With BEEF-vdW, we obtain for YZr3Cu2 (P4mm, no. 99) a unit-cell volume (6 atoms) of 124.7 Å³.
With PET-OMAD-S+D3(BJ) (machine-learned potential), we obtain for In2Al2AsSb3 (P1, no. 1) a unit-cell volume of 232.1 Å³, a number of atoms in the cell of 8 and a volume per atom of 29.01 Å³.
Calculations on TiGeO4 (I41md) with HSE06 hybrid DFT yield a unit-cell volume (24 atoms) of 235.2 Å³.
Calculations on TaZnAl2 (P4/mmm, no. 123) with DFT (PBEsol) yield a unit-cell volume of 60.51 Å³ and a number of atoms in the cell of 4.
Calculations on RbPt3Hg4Bi (P6/mmm, no. 191) with r2SCAN meta-GGA yield a unit-cell volume of 213.5 Å³, a number of formula units Z of 1 and a volume per atom of 23.72 Å³.
Calculations on AgZn2 (P63/mmc, no. 194) with vdW-DF2 yield a unit-cell volume of 195.5 Å³ and a number of atoms in the cell of 12.
Calculations on ErNi3Al9 (R32) with DFT (PBE) yield a unit-cell volume (hexagonal axes, Z = 6) of 1253 Å³.
With r2SCAN+U, we obtain for Ni5Te2O12 (R-3, no. 148) a unit-cell volume (hexagonal axes, Z = 3) of 587.1 Å³.
Calculations on MgLa2O4 (Cmce, no. 64) with MS1 yield a unit-cell volume of 387.0 Å³ and a number of atoms in the cell of 28.
Calculations on LiTaIr2 (Fm-3m) with r2SCAN meta-GGA yield a unit-cell volume (16 atoms) of 228.8 Å³.
With DFT (PBEsol), we obtain for calcium metatantalate (P42/mnm, no. 136) a unit-cell volume of 225.9 Å³ and a number of formula units Z of 2.
With DFT (PBEsol), we obtain for K2HfCl2I4 (C2/m, no. 12) a unit-cell volume (Z = 2) of 645.3 Å³ and a volume per atom of 35.85 Å³.
Calculations on AuGa3O6 (P2/m, no. 10) with r2SCAN meta-GGA yield a unit-cell volume (10 atoms) of 106.5 Å³ and a volume per atom of 10.65 Å³.
Calculations on L12-ordered Fe3Pt with DFT (PBEsol) yield a unit-cell volume of 49.74 Å³ and a number of formula units Z of 1.
Calculations on PdNi4 (C2/m, no. 12) with EAM (force field) yield a unit-cell volume of 117.9 Å³, a number of formula units Z of 2 and a volume per atom of 11.79 Å³.
With PET-OMat-S (machine-learned potential), we obtain for gamma-trisilicon tetranitride a unit-cell volume (Z = 8) of 472.2 Å³ and a volume per atom of 8.432 Å³.